First-principles data

DFT (r2SCAN) gives a (0 1 0) slab of CaIrO₄ [P2₁/c] (5.1 Å thick film) a theoretical bandgap energy of 0.4 eV. MS-B86bl predicts that UPTe [I4/mmm] has a theoretical bandgap energy of 0.0 eV. DFT (r2SCAN) predicts that Ba3Pt8Ag [R3m] has a theoretical bandgap energy of 0.0 eV. optB88-vdW gives NbTiGe₂ [P2/m] (using the HfTiGe₂ cell parameters) a theoretical bandgap energy of 0.0 eV. hybrid DFT (HSE06) gives Na₂CaCdF₆ [P2₁/c] a theoretical bandgap energy of 7.0 eV. BEEF-vdW gives AgInAl3 [I4mm] a theoretical bandgap energy of 0.0 eV. DFT (r2SCAN) gives NiRh₄Zn₂Ge [P4/mmm] a theoretical bandgap energy of 0.0 eV. hybrid DFT (HSE06) predicts that CsRb₂PdCl₅ [P4/mbm] has a theoretical bandgap energy of 3.4 eV. hybrid DFT (HSE06) predicts that AcFeO₆Br [P312] (remark: doubtful) has a theoretical bandgap energy of 1.1 eV. hybrid DFT (HSE06) gives InAlVCl₆ [P3̄1c] a theoretical bandgap energy of 3.7 eV. DFT (r2SCAN) gives MgSnSiO5 [C2/c] a theoretical bandgap energy of 3.7 eV. hybrid DFT (HSE06) predicts that Na₂TlInS₄ [P2/m] has a theoretical bandgap energy of 1.5 eV.